Task: estimate the DFT (r2SCAN) result for Pt2Ga3 (P-3m1).
Answer: cell volume V (Z = 1) 81.78 Å³